Calculated properties

## Ta₂Al₄C₅ (tantalum aluminum carbide) (R3̄m, #166)
PBEsol with the coupling to phonons, with spin-orbit coupling results
γ (with SOC): 5.88 mJ/(mol K²)